At the r2SCAN level, RbPbBr3 (Pnma) shows a volume of the unit cell (Z = 4) of 721.2 Å³.